DFT results

matlockite-type BaFI; r²SCAN; volume of the unit cell 175.4 Å³; number of atoms in the cell 6
Pd$_{4}$Ni in Fmmm, no. 69; PBEsol; volume of the unit cell (20 atoms) 276.0 Å³
GeSc2Se4 in I-4m2; PET-OMAD-S (machine-learned potential); volume of the unit cell (Z = 2) 318.0 Å³; volume per atom 22.71 Å³
Ta$_{3}$Ir$_{4}$Al in P4/mmm, no. 123; r²SCAN; volume of the unit cell 121.8 Å³; number of formula units Z 1
HfSi$_{5}$N$_{8}$ in Pm, no. 6; PBEsol; volume of the unit cell 159.9 Å³; number of formula units Z 1
Li$_{3}$In$_{2}$I$_{5}$ in C2/m, no. 12; r2SCAN+rVV10; volume of the unit cell 659.4 Å³; number of atoms in the cell 20
KSrVO$_{3}$ in Cmce, no. 64; PBE+U; volume of the unit cell 827.5 Å³; number of formula units Z 8
TiNiAl2 in Cmcm; HISS; volume of the unit cell (16 atoms) 225.1 Å³